[PET-OMAD-S (machine-learned potential)] CaIn2P2 (space group R-3m, rhombohedral): cell volume (hexagonal axes, 15 atoms) = 363.3 Å³, volume per atom = 24.22 Å³
[DFT (r2SCAN)] AlLuMg (space group P-62m, hexagonal): unit cell volume (9 atoms) = 201.2 Å³
[DFT (r2SCAN)] Mg8Pd2Pt (space group C2/m, monoclinic): unit cell volume (22 atoms) = 407.0 Å³
[hybrid DFT (HSE06)] Fe3Pd4Si (space group I4/mmm, tetragonal) (remark: not the ground state): cell volume V (16 atoms) = 227.9 Å³, volume per atom = 14.25 Å³
[DFT-PBE] hafnium tetrafluoride (space group Cmcm, orthorhombic): cell volume V (Z = 4) = 234.0 Å³, volume per atom = 11.70 Å³
[r2SCAN+D4] BeNaP (space group P4/nmm, tetragonal): unit cell volume (6 atoms) = 93.36 Å³, volume per atom = 15.56 Å³
[DFT (r2SCAN)] yttrium pyrogermanate (space group P-1, triclinic): cell volume = 561.0 Å³, number of formula units Z = 4
[DFT-PBEsol] InN (space group F-43m): unit cell volume = 124.4 Å³, number of atoms in the cell = 8
[DFT-PBE] C2HfNb (space group Imma, orthorhombic): cell volume V = 379.6 Å³, number of atoms in the cell = 32
[SevenNet-l3i5 (machine-learned potential)] AuCu2NiSn2 (space group C2/m, monoclinic): unit-cell volume (Z = 4) = 402.0 Å³
[MACE-MPA-0 (machine-learned potential)] WGa (space group Cmcm): conventional cell volume = 123.8 Å³, number of atoms in the cell = 8, volume per atom = 15.47 Å³
[MACE-MPA-0+D3(BJ) (machine-learned potential)] nitratine (NaNO3) (space group R-3c): unit cell volume (hexagonal axes) = 379.3 Å³, number of atoms in the cell = 30